Q: What does r2SCAN+U give for Ba2V5O24P4 (#8)?
A: The mean electron mass is 3.90 electron masses.